Simulation summary

Task: estimate the r²SCAN result for orthorhombic titanium tantalum boride Ti4TaB6 (Amm2, no. 38).
Answer: magnetic moment 0.00 μB/formula unit

Task: estimate the r²SCAN result for hilgardite-type Eu2B5O9Br.
Answer: total spin moment 14.00 μB per formula unit

Task: estimate the PBE0 result for monoclinic tantalum chloride TaCl3 (C2/m, no. 12).
Answer: total spin moment per formula unit 0.00 μB

Task: estimate the r²SCAN result for tetragonal SrMg4Ag2 intermetallic (I4/mmm, no. 139).
Answer: net magnetic moment 0.00 μB/formula unit

Task: estimate the r²SCAN result for tetragonal BaSeS2 (P-421m, no. 113).
Answer: magnetic moment 0.00 μB/formula unit

Q: What does LDA give for tetragonal Cu2Ni4FeMnN2 (I4/mmm, no. 139) (remark: not the ground state)?
A: The total magnetic moment per formula unit is 6.50 μB.

Task: estimate the r²SCAN result for BaWS4 (I41/acd).
Answer: total magnetic moment 0.00 μB per formula unit

Task: estimate the r²SCAN result for orthorhombic nickel gold fluoride NiAuF (Cmc21, no. 36).
Answer: magnetic moment per formula unit 0.00 μB

Task: estimate the r2SCAN+U result for trigonal calcium iron oxide Ca11Fe2O14 (P-3m1, no. 164).
Answer: total magnetic moment 0.00 μB/formula unit

Q: What does r²SCAN give for Li2Ag4O3 (C2/m)?
A: The magnetic moment per formula unit is 0.00 μB.

Task: estimate the GGA-PBE result for CaAuAl (Pnma).
Answer: total magnetic moment 0.00 μB per formula unit

Q: What does r2SCAN+U give for tetragonal MnAs2O4 (P42/mbc, no. 135)?
A: The magnetic moment is 0.00 μB/formula unit.